First-principles data

| compound | symmetry | functional | result |
|---|---|---|---|
| Ta2HfW3 | Cmmm | PBEsol | unit cell volume 202.9 Å³; number of formula units Z 2 |
| CoCuAl<sub>4</sub> | R-3m | r²SCAN | unit-cell volume (hexagonal axes, 18 atoms) 275.4 Å³; volume per atom 15.30 Å³ |
| Sc<sub>4</sub>C<sub>3</sub> | I-43d | HSE06 | unit cell volume (28 atoms) 372.4 Å³ |
| ZnCdSn2O6 | Cm | PBE | volume of the unit cell 283.3 Å³; number of atoms in the cell 20 |